| formula | symmetry | experimental value | theory | spin magnetisation [T] |
|---|---|---|---|---|
| Ni2Pt5Zn | Pbam | - | r²SCAN+SOC | 0.29 |
| hexagonal Hf3Fe2In3 | P-62m | - | r²SCAN+SOC | 0.19 |
| tetragonal Co3Ni12Cu | P4/mmm | - | r²SCAN+SOC | 0.97 |
| NbMnPd14 | P4/mmm | - | r²SCAN+SOC | 0.25 |
| orthorhombic TaCoAs | Pnma | - | r²SCAN+SOC | 0.22 |
| orthorhombic ZrCo5Ga7 | Imm2 | - | r²SCAN+SOC | 0.43 |
| monoclinic Co3Ni8 | C2/m | - | r²SCAN+SOC | 1.14 |
| cubic YMnNi4 | F-43m | - | r²SCAN+SOC | 0.79 |
| orthorhombic V3WIr4 | Cmmm | - | r²SCAN+SOC | 0.08 |
| CrNiRhPt | Pmmm | - | r²SCAN+SOC | 0.32 |
| Fe3Co | R-3m | Fe3Co (phase not stated): saturation magnetisation = 2.504 T (298 K) | r²SCAN+SOC | 2.48 |
| K2MnSi3O8 | P1 | - | r²SCAN+SOC | 0.28 |
| orthorhombic Ni5Al | Cmmm | - | r²SCAN+SOC | 0.40 |
| tetragonal WMnIr6 | P4/mmm | - | r²SCAN+SOC | 0.36 |
| Co7Al3 | C2/m | - | r²SCAN+SOC | 1.08 |
| Sr2La2Cr3MoO12 | C2/m | - | r²SCAN+SOC | 0.10 |
| orthorhombic VNi5Rh2 | Pbam | - | r²SCAN+SOC | 0.40 |
| WMnNi14 | P4/mmm | - | r²SCAN+SOC | 0.74 |
| YNi6Pt6 | Immm | - | r²SCAN+SOC | 0.40 |
| triclinic AgCrF6 | P-1 | - | r²SCAN+SOC | 0.11 |
| FeNi | C2/m | FeNi (Fm-3m): saturation magnetisation = 1.6 T (nominal composition, typical value) | r²SCAN+SOC | 1.80 |